DFT results

Sn3Se5 (Pnma, #62); r2SCAN+rVV10; volume 27.8 Å³ per atom